Compound, Theory, Result
bilayer with BN on top of CdPSe3, HSE06 with r²SCAN's spin-orbit shift, theoretical band gap Eg of CdPSe3 2.37 eV; theoretical band gap Eg of BN 5.65 eV
PdSe2 on WTe2, HSE06 with r²SCAN's spin-orbit shift, theoretical band gap Eg of WTe2 1.14 eV; theoretical band gap Eg of PdSe2 2.25 eV
bilayer with ScOBr on top of CdI2, HSE06 with r²SCAN's spin-orbit shift, theoretical band gap Eg of CdI2 3.12 eV; theoretical band gap Eg of ScOBr 4.83 eV
GeS on BiOI, HSE06 with r²SCAN's spin-orbit shift, theoretical band gap Eg of BiOI 2.015 eV; theoretical band gap Eg of GeS 2.380 eV